| Formula | Functional | Remark | Result |
|---|---|---|---|
| tetragonal Zr9S2(001) deposited on cubic Mo(100) | r2SCAN+rVV10 | - | work of separation W_sep 4.80 J m-2; shortest nearest-neighbour distance across the interface 2.68 angstrom; work function difference (Zr9S2 minus Mo) -0.38 eV |
| cubic LiF(100) deposited on tetragonal AgLaOS(102) | r2SCAN+rVV10 | - | work of separation W_sep 0.538 J m-2; shortest nearest-neighbour distance across the interface 1.96 angstrom; interface dipole potential step ΔV -0.565 eV |
| cubic Ag(100) deposited on cubic LuN(100) | r2SCAN+rVV10 | this method failed a lab check: work of separation | work of separation W_sep 1.22 J m-2 |
| cubic NiSi2(110) deposited on hexagonal TaB2(10-11) | r2SCAN+rVV10 | - | work of separation W_sep 2.23 J m-2; shortest nearest-neighbour distance across the interface 2.09 angstrom; work function difference (NiSi2 minus TaB2) 0.148 eV |
| Bi(0001) bonded to K-terminated cubic perovskite-structured KMgF3(001) | r2SCAN+rVV10 | this method failed a lab check: a work of adhesion's change between two substrates | work of separation W_sep 0.15 J m-2; W_adh (upper limit 2 × metal surface energy) 0.15 J m-2; contact angle (CA) 120 deg |
| rhombohedral InGaZnO4(11-20) deposited on rhombohedral LiCoO2(0001) | r2SCAN+rVV10 | - | work of separation W_sep 1.37 J m-2; shortest nearest-neighbour distance across the interface 1.81 angstrom; interface dipole potential step ΔV 2.09 eV |
| rhombohedral RbHoSe2(10-11) deposited on hexagonal ZnO(10-10) | r2SCAN+rVV10 | - | work of separation W_sep 0.619 J m-2; shortest nearest-neighbour distance across the interface 2.31 angstrom; interface dipole potential step ΔV -1.58 eV |
| orthorhombic Bi2SiO5(100) deposited on tetragonal ZnGeP2(100) | r2SCAN+rVV10 | - | work of separation W_sep 1.46 J m-2; shortest nearest-neighbour distance across the interface 1.82 angstrom |
| Fm-3m TiN(100) on I4/m Ta4N5(001) | r2SCAN+rVV10 | - | work of separation W_sep 3.77 J m-2; shortest nearest-neighbour distance across the interface 2.11 angstrom; work function difference (TiN minus Ta4N5) 0.110 eV |
| rhombohedral Ba3P2O8(01-15) deposited on hexagonal CdSe(10-10) | r2SCAN+rVV10 | - | work of separation W_sep 0.48 J m-2; shortest nearest-neighbour distance across the interface 2.27 angstrom; interface dipole potential step ΔV -1.01 eV |
| cubic Cu(111) deposited on cubic Ca3PN(110) | r2SCAN+rVV10 | this method failed a lab check: work of separation | work of separation W_sep 1.09 J m-2 |
| Fm-3m TiN(100) on Pna21 BiInO3(110) | r2SCAN+rVV10 | this method failed a lab check: work of separation | work of separation W_sep 1.28 J m-2 |
| stack of two ZrSe3 monolayers | r2SCAN+rVV10 | this method failed a lab check: work of separation | ideal work of separation 0.325 J m-2 |
| tetragonal CuInS2(110) deposited on cubic TiPtSn(110) | r2SCAN+rVV10 | - | work of separation W_sep 1.84 J m-2; shortest nearest-neighbour distance across the interface 2.27 angstrom; interface dipole potential step ΔV 0.359 eV |
| cubic Cu(100) deposited on tetragonal NiF2(100) | r2SCAN+rVV10 | this method failed a lab check: work of separation | work of separation W_sep 0.82 J m-2 |
| orthorhombic Zn2SnO4(010) [spinel (110)] deposited on cubic Cu2O(110) | r2SCAN+rVV10 | - | work of separation W_sep 1.43 J m-2; shortest nearest-neighbour distance across the interface 1.88 angstrom; interface dipole potential step ΔV 0.127 eV |
| hexagonal TaS2(0001) deposited on orthorhombic BaPdS2(110), lattice match 2 | r2SCAN+rVV10 | this method failed a lab check: work of separation | work of separation W_sep 0.665 J m-2 |
| tetragonal BaO2(001) deposited on cubic MgIn2S4(100) | r2SCAN+rVV10 | - | work of separation W_sep 0.324 J m-2; shortest nearest-neighbour distance across the interface 2.34 angstrom; interface dipole potential step ΔV -1.21 eV |
| cubic V(100) deposited on orthorhombic InBr(010) | r2SCAN+rVV10 | this method failed a lab check: work of separation | work of separation W_sep 1.54 J m-2 |
| SiO2(110) (I-42d) deposited on hexagonal InN(10-10) | r2SCAN+rVV10 | - | work of separation W_sep 1.54 J m-2; shortest nearest-neighbour distance across the interface 1.72 angstrom; interface dipole potential step ΔV 0.346 eV |
| I41/amd Sn(100) on C2/m Ta2Te3(20-1) | r2SCAN+rVV10 | - | work of separation W_sep 0.431 J m-2; shortest nearest-neighbour distance across the interface 3.15 angstrom; work function difference (Sn minus Ta2Te3) -0.678 eV |
| cubic HfN(100) deposited on orthorhombic Cu3Sn(001) | r2SCAN+rVV10 | - | work of separation W_sep 1.88 J m-2; shortest nearest-neighbour distance across the interface 2.89 angstrom; work function difference (HfN minus Cu3Sn) -2.41 eV |
| rhombohedral SrSn2As2(0001) deposited on rhombohedral Ti5Al2C3(0001) | r2SCAN+rVV10 | - | work of separation W_sep 1.90 J m-2; shortest nearest-neighbour distance across the interface 2.71 angstrom; work function difference (SrSn2As2 minus Ti5Al2C3) -1.18 eV |
| cubic VRh3(100) deposited on cubic MgO(100) | r2SCAN+rVV10 | this method failed a lab check: work of separation | work of separation W_sep 1.12 J m-2 |
| hexagonal LaCu2(10-11) deposited on cubic FeSi(100) | r2SCAN+rVV10 | this method failed a lab check: work of separation | work of separation W_sep 3.01 J m-2 |
| monoclinic NbAs2(10-1) deposited on hexagonal V2AlC(0001) | r2SCAN+rVV10 | - | work of separation W_sep 3.32 J m-2; shortest nearest-neighbour distance across the interface 2.37 angstrom; work function difference (NbAs2 minus V2AlC) 0.06 eV |
| P4/nmm InBi(001) on Im-3m W(100) | r2SCAN+rVV10 | - | work of separation W_sep 3.00 J m-2; shortest nearest-neighbour distance across the interface 2.82 angstrom; work function difference (InBi minus W) 0.304 eV |
| Al3Sc(111) bonded to rhombohedral trifluoride-structured AlF3(11−20) | r2SCAN+rVV10 | this method failed a lab check: a work of adhesion's change between two substrates | work of separation W_sep 0.380 J m-2; W_adh (upper limit 2 × metal surface energy) 0.382 J m-2; contact angle (CA) 138 deg |
| Fm-3m RbF(100) on Cmcm La3TaO7(100) | r2SCAN+rVV10 | - | work of separation W_sep 0.68 J m-2; shortest nearest-neighbour distance across the interface 2.47 angstrom; interface dipole potential step ΔV 0.31 eV |
| rhombohedral SnSb2Te4(0001) deposited on cubic GeTe(111) | r2SCAN+rVV10 | - | work of separation W_sep 0.494 J m-2; shortest nearest-neighbour distance across the interface 3.14 angstrom; interface dipole potential step ΔV -0.135 eV |
| tetragonal CaHCl(001) deposited on monoclinic SrAl4O7(110) | r2SCAN+rVV10 | - | work of separation W_sep 0.67 J m-2; shortest nearest-neighbour distance across the interface 2.23 angstrom; interface dipole potential step ΔV 0.92 eV |
| Ir(111) bonded to In2O3(01−12) (corundum type) | r2SCAN+rVV10 | this method failed a lab check: a work of adhesion's change between two substrates | work of separation W_sep 2.09 J m-2; W_adh (upper limit 2 × metal surface energy) 2.09 J m-2; contact angle (CA) 106 deg |